Simulation summary

Compound & Space group & Functional & Shear modulus [GPa] & Young's modulus [GPa] \\
\hline
CH$_{4}$O$_{2}$N$_{2}$ & P2$_{1}$2$_{1}$2$_{1}$ & r²SCAN+D4 & 12 & 31 \\